Simulation summary

Q: What does r²SCAN give for Fe4Pd5Ag (P4/mmm)?
A: The real part of the relative permittivity at 633 nm is -6.6 and the imaginary part of the relative permittivity at 633 nm is 21.

Q: What does r²SCAN give for Sc2NiSi (Amm2)?
A: The real part of the relative permittivity at 633 nm is -3.2 and the imaginary part of the relative permittivity at 633 nm is 19.

Q: What does r²SCAN give for BaY2AgAu2In3 (Amm2)?
A: The real part of the relative permittivity at 633 nm is -3.7 and the imaginary part of the relative permittivity at 633 nm is 19.

Task: estimate the r²SCAN result for SrNbTeO6 (P-31c).
Answer: real part of the relative permittivity at 633 nm 0.61 and imaginary part of the relative permittivity at 633 nm 5.9

Q: What does r²SCAN give for MgRh2Al10 (Cmcm)?
A: The real part of the relative permittivity at 633 nm is 0.76 and the imaginary part of the relative permittivity at 633 nm is 40.

Q: What does r²SCAN give for Ti2NiIrCu2Al2 (P-4m2)?
A: The real part of the relative permittivity at 633 nm is 2.7 and the imaginary part of the relative permittivity at 633 nm is 22.

Q: What does r²SCAN give for Ta5N6 (P63/mcm)?
A: The real part of the relative permittivity at 633 nm is 6.2 and the imaginary part of the relative permittivity at 633 nm is 20.

Task: estimate the r²SCAN result for MgIr2In2 (Immm).
Answer: real part of the relative permittivity at 633 nm -3.9 and imaginary part of the relative permittivity at 633 nm 18

Task: estimate the r²SCAN result for ZrRhIrSn (I-4m2).
Answer: real part of the relative permittivity at 633 nm 12 and imaginary part of the relative permittivity at 633 nm 21

Q: What does r²SCAN+rVV10 give for BaCuBiAs (P4/nmm)?
A: The real part of the relative permittivity at 633 nm is 0.63 and the imaginary part of the relative permittivity at 633 nm is 2.3.

Q: What does r²SCAN give for SrRhPdGe2 (I-4m2)?
A: The real part of the relative permittivity at 633 nm is -2.8 and the imaginary part of the relative permittivity at 633 nm is 11.

Q: What does r²SCAN give for Ti2MoNi (P4/mmm)?
A: The real part of the relative permittivity at 633 nm is 2.0 and the imaginary part of the relative permittivity at 633 nm is 35.

Task: estimate the r²SCAN result for La2Ni2Al (P4/mbm).
Answer: real part of the relative permittivity at 633 nm -2.8 and imaginary part of the relative permittivity at 633 nm 21

Q: What does r²SCAN give for Pd2AuSi4 (R-3m)?
A: The real part of the relative permittivity at 633 nm is -5.6 and the imaginary part of the relative permittivity at 633 nm is 16.

Q: What does r²SCAN give for Y5RhAg4 (P4/mmm)?
A: The real part of the relative permittivity at 633 nm is -3.4 and the imaginary part of the relative permittivity at 633 nm is 6.4.

Q: What does r²SCAN give for LaAuCd (P-62m)?
A: The real part of the relative permittivity at 633 nm is -9.2 and the imaginary part of the relative permittivity at 633 nm is 19.

Task: estimate the r²SCAN result for Zr4Co3In16 (P4/mmm).
Answer: real part of the relative permittivity at 633 nm 4.1 and imaginary part of the relative permittivity at 633 nm 22

Q: What does r²SCAN give for Sc2TiN3 (I4/mmm)?
A: The real part of the relative permittivity at 633 nm is 3.6 and the imaginary part of the relative permittivity at 633 nm is 1.6.

Task: estimate the r²SCAN result for Hf2TiN2 (C2/m).
Answer: real part of the relative permittivity at 633 nm -0.05 and imaginary part of the relative permittivity at 633 nm 18

Task: estimate the r²SCAN result for MoGeSi (P4/nmm).
Answer: real part of the relative permittivity at 633 nm 23 and imaginary part of the relative permittivity at 633 nm 11

Q: What does r²SCAN give for Ba4Bi3InO12 (Im-3m)?
A: The real part of the relative permittivity at 633 nm is 2.6 and the imaginary part of the relative permittivity at 633 nm is 0.32.

Task: estimate the r²SCAN result for Nd2Re3Si5 (P4/mnc).
Answer: real part of the relative permittivity at 633 nm 8.2 and imaginary part of the relative permittivity at 633 nm 16

Q: What does r²SCAN give for Au2Zn5 (C2/c)?
A: The real part of the relative permittivity at 633 nm is -19 and the imaginary part of the relative permittivity at 633 nm is 14.

Task: estimate the r²SCAN result for NaSi17 (Fd-3m).
Answer: real part of the relative permittivity at 633 nm 12 and imaginary part of the relative permittivity at 633 nm 0.77